We ran DFT-PBEsol on WLu₆S₁₂ (R3̄) and found that its directionally averaged hole effective mass (harmonic mean) is 0.447 m0, its second-order elastic constant C11 is 96.07 GPa, its second-order elastic constant C12 is 75.04 GPa, its second-order elastic constant C13 is 44.98 GPa and its second-order elastic constant C33 is 106.9 GPa.
When a Co substitutional on Ge in CdAg₂GeTeSe₃ (Cm) is calculated with r2SCAN+rVV10 with HSE06 band edges (remark: further charges may be stable), the no. of unpaired e⁻ (charge 0) is 3 and the no. of unpaired e⁻ (charge -1) is 4.
We ran HISS+SOC on Au2ZnCl4 (I-42m) and found that its softest optical mode frequency at q = 0 (negative if unstable) is -40.13 cm⁻¹.
When Cd₂Sn₂As₂BiSb (C2) is calculated with DFT-PBEsol, the E_f is 0.01 eV per atom.
We ran r2SCAN+U on CoGdSr₃O₆ (R3̄c) and found that its conduction-band effective mass is 7.50 m0.
When Ge₂TeS₃ (C2) (+1% strain applied along the [010] axis) is calculated with HSE06+BSE, the binding energy Eb of the lowest-energy direct exciton is 0.394 eV.
When tetragonal AgAlS₂(101) covered by cubic CuAu₃(110) is calculated with r2SCAN+rVV10 with HSE06 band edges (remark: this method failed a lab check: a barrier's change between two metals on one substrate), the n-type Schottky barrier is 1.61 eV and the p-type Schottky barrier is 1.58 eV.
We ran DFT-r2SCAN on TaAgO₂F₂ (P2₁/m) and found that its cell volume per atom is 14.4 Å³/atom.